| Formula | Method | Result |
|---|---|---|
| rocksalt HfN | r²SCAN | Wad on GaN(10−10) (r2SCAN) 1.99 J/m²; GaN(10−10) interface energy σ_int from r2SCAN DFT 1.51 J/m²; W_adh/(2γ_film) on GaN(10−10) calculated with r²SCAN 0.61 |
| P6/mmm TaB2(10-11) on F-43m BN(110) | r²SCAN+rVV10 | smallest cross-interface atomic separation 1.59 angstrom; interface dipole potential -0.77 eV |